Simulation summary

formula, space group, functional, remark, result
Pb3CdSn2S6, Cmmm, GGA-PBEsol, -, cell volume 579.1 Å³; number of atoms in the cell 24; volume per atom 24.13 Å³
defect chalcopyrite zinc gallium sulfide, -, SevenNet-l3i5 (machine-learned potential), -, unit-cell volume (14 atoms) 302.3 Å³
CoNi2Zn, P4mm, MACE-MPA-0 (machine-learned potential), -, unit cell volume (Z = 1) 46.22 Å³; volume per atom 11.55 Å³
Pb3Hf3Al2C2, P-4m2, GGA-PBE, -, unit cell volume 224.4 Å³; number of atoms in the cell 10; volume per atom 22.44 Å³
MnGeN2, P63/mmc, HSE06 hybrid DFT, doubtful, volume of the unit cell 85.17 Å³; number of formula units Z 2
TaCo2As12, C2/c, GGA-PBE, -, conventional cell volume (Z = 4) 1113 Å³
Hf6HgPb2, P-62m, r2SCAN+rVV10, -, cell volume V 199.3 Å³; number of formula units Z 1
ordered Sr0.6Ca0.4, R-3m, r2SCAN meta-GGA, -, "unit-cell volume (hexagonal axes, 15 atoms) 769.7 Å³"
Sc3NiSi3, C2/m, r2SCAN meta-GGA, -, cell volume (28 atoms) 466.5 Å³
HgZnO2, P3m1, PET-OMat-S+D3(BJ) (machine-learned potential), -, unit cell volume 58.68 Å³; number of formula units Z 1; volume per atom 14.67 Å³
MgZr8Al2Pb3SnN4, Pmn21, r2SCAN meta-GGA, -, volume of the unit cell 717.8 Å³; number of formula units Z 2
NiIn4, Im-3m, GGA-PBEsol, -, volume of the unit cell (10 atoms) 223.6 Å³